Computed values

GaO18Ti36 (No. 156)
functional: r²SCAN
volume of the conventional unit cell: 668.2 Å³
number of formula units Z: 1

CdMgTe2 (No. 156)
functional: LDA
volume of the conventional unit cell (4 atoms): 129.7 Å³

In3Ga2AlAs6 (P-4m2)
functional: r²SCAN
volume of the conventional unit cell: 306.2 Å³
number of atoms in the cell: 12

Ni5Nb4O15 (P-3)
functional: HSE06
volume of the conventional unit cell: 508.3 Å³
number of atoms in the cell: 48

Mg2Si2Sm (No. 123)
functional: r²SCAN
volume of the conventional unit cell: 103.0 Å³
number of formula units Z: 1
volume per atom: 20.60 Å³

Ni5SbSn (No. 123)
functional: vdW-DF3-opt1
volume of the conventional unit cell: 96.84 Å³
number of atoms in the cell: 7

RbLaS2 (R-3m)
functional: WC
volume of the conventional unit cell (hexagonal axes, Z = 3): 360.2 Å³

BiBr6MgRb (No. 149)
functional: AM05
remark: doubtful: it relaxed to a cell whose proportions differ from the given one's by over 8%
volume of the conventional unit cell (9 atoms): 325.6 Å³
volume per atom: 36.18 Å³

MgN2Ta (No. 141)
functional: TM
volume of the conventional unit cell: 162.3 Å³
number of atoms in the cell: 16

K2CuSb (Cmcm)
functional: GGA-PBE
volume of the conventional unit cell (16 atoms): 534.6 Å³

Fe2S4Sn (No. 62)
functional: r²SCAN
volume of the conventional unit cell (Z = 4): 558.0 Å³

CdTeO2F2 (I41md)
functional: r²SCANh
volume of the conventional unit cell (24 atoms): 374.2 Å³